Simulation summary

Compound; Symmetry; System; Functional; Remark; Result
CuScHfSe4; Imma; free holes; HSE06 + SOC; -; "Seebeck coefficient at 300 K and a carrier concentration of 1e+18 cm⁻³ 412 uV/K; Seebeck coefficient at 300 K and a carrier concentration of 1e+19 cm⁻³ 226 uV/K; Seebeck coefficient at 300 K and a carrier concentration of 1e+20 cm⁻³ 94 uV/K; Seebeck coefficient at 300 K and a carrier concentration of 1e+21 cm⁻³ 30 uV/K"
MgCo2Ga3; Cmcm; -; r2SCAN + SOC; -; "orbital contribution to the Co magnetic moment with spins oriented along the a axis 0.047 μB; m_orb(Co) for M ∥ b 0.043 μB"
Na4SrSi3O9; R32; -; r2SCAN; -; "shortest Si–O distance 1.59 Å; shortest Na–O distance 2.23 Å; shortest Sr–O distance 2.62 Å"
Ba2GeTe5; Cm; neutral Te vacancy (site 3 of 4), 32-atom cell, from the pure elements; vdW-DF; doubtful: it includes the strain energy of another functional's geometry; defect formation energy -0.15 eV
C12H8ClFN4O7; P-1; -; r2SCAN+rVV10; -; "hole eff. mass (a direction) 3.1 m_0; effective hole mass at 4 degrees from the direction perpendicular to the a–c plane 30 m_0"
Sr4La2Bi3O2; I4/mmm; -; r2SCAN+rVV10; -; DOS at EF 0.38 per eV per atom
Rb4Y3UTe8; R-3m; -; r2SCAN+rVV10 shifted to the HSE06 gap; -; "calculated offset of the absorption onset above the band gap 0.02 eV; lowest photon energy with direct absorption coefficient α_dir ≥ 10 μm⁻¹ 3.51 eV; α_dir(589 nm) 2.3 per μm; ideal solar cell efficiency for a 0.5 μm thick absorber with direct absorption only 28.2 %"
CsHgF2; P4/mmm; -; G₀W₀@r2SCAN; -; "G0W0-corrected r2SCAN minimum direct band gap 5.12 eV; energy difference between the lowest direct and fundamental quasiparticle gaps (G₀W₀, r²SCAN starting point) 0.60 eV"